Task: estimate the DFT (r2SCAN) result for Ba2HTeO6 (space group P1).
Answer: formation energy -1.9 eV/atom

Q: What does DFT-PBEsol give for Ga2Al2N3As (space group Cm)?
A: The formation energy is -0.6 eV/atom.

Q: What does SevenNet-0 (machine-learned potential) give for D019 Fe3Sn (space group P63/mmc)?
A: The formation energy is 0.0 eV/atom.

Q: What does SevenNet-l3i5 (machine-learned potential) give for Ca3SiO (space group Imma)?
A: The formation energy is -1.5 eV/atom.

Task: estimate the DFT (r2SCAN) result for ordered In0.2Ga0.8N (space group R3m).
Answer: formation energy -0.5 eV/atom

Task: estimate the r2SCAN+U result for CsK2Mn(PO4)2 (space group C2/m).
Answer: formation energy -2.5 eV/atom

Task: estimate the revTPSS result for In2BSbAs2 (space group Imm2) (remark: doubtful: it includes the strain energy of another functional's geometry).
Answer: formation energy 0.2 eV/atom

Q: What does DFT (r2SCAN) give for Th3B2C3 (space group P2/m)?
A: The formation energy is -0.5 eV/atom.

Task: estimate the DFT (r2SCAN) result for Sr5Bi2O2 (space group P4/mmm).
Answer: formation energy -1.9 eV/atom

Task: estimate the DFT (r2SCAN) result for EuCdSn (space group P63mc).
Answer: formation energy -0.6 eV/atom

Q: What does r2SCAN+rVV10 give for CrTi2Te6 (space group P-3m1)?
A: The formation energy is -0.7 eV/atom.

Task: estimate the DFT (r2SCAN) result for LaNiGe (space group I41md).
Answer: formation energy -0.8 eV/atom

Q: What does r2SCAN+rVV10 give for BaLa2MnSe5 (space group I4/mcm)?
A: The formation energy is -2.1 eV/atom.

Q: What does DFT (LDA) give for La4GeAsTe2 (space group P2/m) (remark: doubtful: it includes the strain energy of another functional's geometry)?
A: The formation energy is -1.5 eV/atom.

Q: What does DFT (r2SCAN) give for Ti2MoSi2 (space group P4/mbm)?
A: The formation energy is -0.8 eV/atom.

Task: estimate the r2SCAN+U result for PbVO3 (space group I4/m).
Answer: formation energy -2.1 eV/atom